First-principles data

When Mo2CoIr5 [Amm2] is calculated with r²SCAN, the Vzz at the Co nucleus is -2.14 ×10²¹ V/m², the quadrupole asymmetry parameter for cobalt is 0.35, the absolute value of eQV_zz/h at the cobalt nucleus is 21.8 MHz and the max. NQR freq. (Co) is 4.61 MHz. We ran r²SCAN+rVV10 on C7H5CaNO5 [P21/c] and found that its Vzz at the Ca nucleus is -1.48 ×10²¹ V/m², its quadrupole asymmetry parameter for calcium is 0.49, its absolute value of eQV_zz/h at the calcium nucleus is 1.46 MHz, its max. NQR freq. (Ca) is 0.304 MHz, its Vzz at the N nucleus is -8.71 ×10²¹ V/m² and its quadrupole asymmetry parameter for nitrogen is 0.25. When YMgSi2 [I41/amd] is calculated with r²SCAN, the Vzz at the Y nucleus is 1.01 ×10²¹ V/m², the quadrupole asymmetry parameter for yttrium is 0.21, the Vzz at the Mg nucleus is 0.42 ×10²¹ V/m², the quadrupole asymmetry parameter for magnesium is 0.16, the absolute value of eQV_zz/h at the magnesium nucleus is 2.03 MHz and the max. NQR freq. (Mg) is 0.605 MHz. We ran r²SCAN on ScTa2Ru3 [P4/mmm] and found that its Vzz at the Sc nucleus is -0.20 ×10²¹ V/m², its quadrupole asymmetry parameter for scandium is 0.00, its absolute value of eQV_zz/h at the scandium nucleus is 1.08 MHz, its max. NQR freq. (Sc) is 0.231 MHz, its Vzz at the Ta nucleus is 2.05 ×10²¹ V/m² and its quadrupole asymmetry parameter for tantalum is 0.00. When Sc3TiAl4 [P4/mmm] is calculated with r²SCAN, the Vzz at the Ti nucleus is 1.18 ×10²¹ V/m², the quadrupole asymmetry parameter for titanium is 0.00, the absolute value of eQV_zz/h at the titanium nucleus is 7.07 MHz and the max. NQR freq. (Ti) is 1.51 MHz. We ran r²SCAN on FeCu5 [C2/m] and found that its Vzz at the Fe nucleus is -3.00 ×10²¹ V/m² and its quadrupole asymmetry parameter for iron is 0.03. We ran r²SCAN on Hf2Cr4Si5 [Ibam] and found that its Vzz at the Hf nucleus is -8.51 ×10²¹ V/m², its quadrupole asymmetry parameter for hafnium is 0.51, its absolute value of eQV_zz/h at the hafnium nucleus is 693 MHz and its max. NQR freq. (Hf) is 144 MHz. When Y2RhIrGa4 [Amm2] is calculated with r²SCAN, the Vzz at the Rh nucleus is -4.43 ×10²¹ V/m² and the quadrupole asymmetry parameter for rhodium is 0.75. We ran r²SCAN on LaSc2Ge4 [Immm] and found that its Vzz at the La nucleus is 3.89 ×10²¹ V/m², its quadrupole asymmetry parameter for lanthanum is 0.93, its absolute value of eQV_zz/h at the lanthanum nucleus is 19.4 MHz, its max. NQR freq. (La) is 3.77 MHz, its Vzz at the Sc nucleus is -0.09 ×10²¹ V/m² and its quadrupole asymmetry parameter for scandium is 0.10. When MnFe2 [C2/m] is calculated with r²SCAN, the Vzz at the Mn nucleus is 1.79 ×10²¹ V/m², the quadrupole asymmetry parameter for manganese is 0.47, the absolute value of eQV_zz/h at the manganese nucleus is 14.3 MHz and the max. NQR freq. (Mn) is 4.11 MHz. When LaPtO3 [C2/m] is calculated with r²SCAN, the Vzz at the La nucleus is -16.0 ×10²¹ V/m², the quadrupole asymmetry parameter for lanthanum is 0.71, the absolute value of eQV_zz/h at the lanthanum nucleus is 79.8 MHz and the max. NQR freq. (La) is 16.2 MHz. We ran r²SCAN on ScFe2BC [Cmcm] and found that its Vzz at the B nucleus is 0.86 ×10²¹ V/m², its quadrupole asymmetry parameter for boron is 0.16, its absolute value of eQV_zz/h at the boron nucleus is 0.844 MHz, its max. NQR freq. (B) is 0.424 MHz, its Vzz at the C nucleus is -1.54 ×10²¹ V/m² and its quadrupole asymmetry parameter for carbon is 0.53. We ran r²SCAN on MgRh2Zn6 [C2/m] and found that its Vzz at the Mg nucleus is 1.75 ×10²¹ V/m², its quadrupole asymmetry parameter for magnesium is 0.13, its absolute value of eQV_zz/h at the magnesium nucleus is 8.40 MHz, its max. NQR freq. (Mg) is 2.51 MHz, its Vzz at the Rh nucleus is 3.92 ×10²¹ V/m² and its quadrupole asymmetry parameter for rhodium is 0.69. We ran r²SCAN on CuZn8 [I4/mmm] and found that its Vzz at the Cu nucleus is 0.15 ×10²¹ V/m², its quadrupole asymmetry parameter for copper is 0.00, its absolute value of eQV_zz/h at the copper nucleus is 0.816 MHz and its max. NQR freq. (Cu) is 0.408 MHz. We ran r²SCAN on Mg8RhBi2 [C2/m] and found that its Vzz at the Rh nucleus is -2.16 ×10²¹ V/m², its quadrupole asymmetry parameter for rhodium is 0.15, its Vzz at the Bi nucleus is -7.49 ×10²¹ V/m², its quadrupole asymmetry parameter for bismuth is 0.97, its absolute value of eQV_zz/h at the bismuth nucleus is 76.4 MHz and its max. NQR freq. (Bi) is 11.7 MHz. When Hf4GaC2Bi [P-6m2] is calculated with r²SCAN, the Vzz at the Bi nucleus is -44.6 ×10²¹ V/m², the quadrupole asymmetry parameter for bismuth is 0.00, the absolute value of eQV_zz/h at the bismuth nucleus is 455 MHz and the max. NQR freq. (Bi) is 75.8 MHz. We ran r²SCAN on Ag2AuF6 [P21/c] and found that its Vzz at the Ag nucleus is 9.09 ×10²¹ V/m². We ran r²SCAN+rVV10 on KPbGaTe3 [Cmcm] and found that its Vzz at the Ga nucleus is -6.60 ×10²¹ V/m², its quadrupole asymmetry parameter for gallium is 0.50, its absolute value of eQV_zz/h at the gallium nucleus is 27.3 MHz and its max. NQR freq. (Ga) is 14.2 MHz. We ran r²SCAN+rVV10 on SrZrAs2 [R3m] and found that its Vzz at the Sr nucleus is -6.14 ×10²¹ V/m², its quadrupole asymmetry parameter for strontium is 0.00, its absolute value of eQV_zz/h at the strontium nucleus is 45.3 MHz, its max. NQR freq. (Sr) is 7.55 MHz, its Vzz at the Zr nucleus is -2.89 ×10²¹ V/m² and its quadrupole asymmetry parameter for zirconium is 0.00. When Cs2PbV2O7 [R-3m] is calculated with r²SCAN, the Vzz at the Cs nucleus is 9.83 ×10²¹ V/m², the quadrupole asymmetry parameter for cesium is 0.00, the absolute value of eQV_zz/h at the cesium nucleus is 0.816 MHz, the max. NQR freq. (Cs) is 0.175 MHz, the Vzz at the Pb nucleus is 5.98 ×10²¹ V/m² and the quadrupole asymmetry parameter for lead is 0.00. We ran r²SCAN on VMo2Al [P42/mmc] and found that its Vzz at the V nucleus is 3.50 ×10²¹ V/m², its quadrupole asymmetry parameter for vanadium is 0.00, its absolute value of eQV_zz/h at the vanadium nucleus is 4.40 MHz, its max. NQR freq. (V) is 0.944 MHz, its Vzz at the Mo nucleus is 12.2 ×10²¹ V/m² and its quadrupole asymmetry parameter for molybdenum is 0.18. We ran r²SCAN+rVV10 on 1T-HfS2 [P-3m1] and found that its Vzz at the Hf nucleus is -1.49 ×10²¹ V/m², its quadrupole asymmetry parameter for hafnium is 0.00, its absolute value of eQV_zz/h at the hafnium nucleus is 121 MHz, its max. NQR freq. (Hf) is 26.0 MHz, its Vzz at the S nucleus is -0.42 ×10²¹ V/m² and its quadrupole asymmetry parameter for sulfur is 0.00. When Rb2TcOCl5 [I4mm] is calculated with r²SCAN+rVV10, the Vzz at the Rb nucleus is 2.66 ×10²¹ V/m², the quadrupole asymmetry parameter for rubidium is 0.11, the absolute value of eQV_zz/h at the rubidium nucleus is 8.57 MHz, the max. NQR freq. (Rb) is 4.29 MHz, the Vzz at the Tc nucleus is 17.5 ×10²¹ V/m² and the quadrupole asymmetry parameter for technetium is 0.00. We ran r²SCAN on Ca2AuGe2Si [Fmmm] and found that its Vzz at the Ge nucleus is 4.66 ×10²¹ V/m², its absolute value of eQV_zz/h at the germanium nucleus is 22.1 MHz, its max. NQR freq. (Ge) is 3.67 MHz and its Vzz at the Si nucleus is 1.95 ×10²¹ V/m².